Simulation summary

orthorhombic BiO(IO3) (No. 29) was studied in PBE+D3, where its volume of the unit cell (24 atoms) equals 359.3 Å³.

rhombohedral Ga4P3Bi (No. 160) was studied in r2SCAN, where its unit-cell volume (hexagonal axes) equals 548.5 Å³ and its number of atoms in the cell equals 24.

Na5InO4 (Pmmn) was studied in r2SCAN, where its unit cell volume equals 304.2 Å³ and its number of formula units Z equals 2.

Within r2SCAN+rVV10, Hg5Cl4 (C2/m) is found to have a unit cell volume of 483.5 Å³ and a number of formula units Z of 2.

trigonal Ni45Ag14Ge16 (No. 147) was studied in r2SCAN, where its cell volume (Z = 1) equals 926.2 Å³ and its volume per atom equals 12.35 Å³.

Within r2SCAN, monoclinic SrTi3O7 (No. 11) is found to have a volume of the conventional unit cell (Z = 2) of 269.3 Å³.

Within r2SCAN, monoclinic NaLi3Be2TeS3 (No. 8) is found to have a volume of the conventional unit cell of 369.8 Å³ and a number of formula units Z of 2.

Within PBE, orthorhombic TiSi (No. 65) is found to have a unit cell volume (4 atoms) of 58.47 Å³.

Hf2Li (I4/mmm) was studied in PBE, where its conventional cell volume (Z = 2) equals 126.4 Å³.

Within r2SCAN, monoclinic CaLa2Ni4Ga2 (No. 12) is found to have a unit cell volume of 346.3 Å³ and a number of formula units Z of 2.

Within PET-MAD-S 1.6 (machine-learned potential), monoclinic HfTi3O8 (No. 8) is found to have a volume of the unit cell of 301.8 Å³ and a number of formula units Z of 2.

Within PET-OMat-S (machine-learned potential), tetragonal Ta4Ru (No. 87) is found to have a cell volume of 172.9 Å³ and a number of atoms in the cell of 10.

Within HSE03, rhombohedral Ca2Mg3Ga (No. 166) is found to have a cell volume V (hexagonal axes, 18 atoms) of 472.5 Å³.

Tutton salt (NH4)2Ni(SO4)2·6H2O was studied in r2SCAN+U+rVV10, where its unit cell volume equals 651.3 Å³ and its number of atoms in the cell equals 78.

Within rev-vdW-DF2, orthorhombic LuHS2 (No. 36) is found to have a unit cell volume of 345.6 Å³, a number of formula units Z of 4 and a volume per atom of 21.60 Å³.

hexagonal LaRhAl (No. 189) was studied in r2SCAN, where its unit cell volume equals 188.6 Å³ and its number of formula units Z equals 3.